| formula | symmetry | functional | 11 component of the elastic stiffness tensor in Voigt notation [GPa] | 12 component of the elastic stiffness tensor in Voigt notation [GPa] | 13 component of the elastic stiffness tensor in Voigt notation [GPa] | 22 component of the elastic stiffness tensor in Voigt notation [GPa] | 23 component of the elastic stiffness tensor in Voigt notation [GPa] | 33 component of the elastic stiffness tensor in Voigt notation [GPa] |
|---|---|---|---|---|---|---|---|---|
| intermetallic Mo3Rh2Ir3 | No. 71 | DFT-r2SCAN | 511 | 245 | 231 | 455 | 238 | 481 |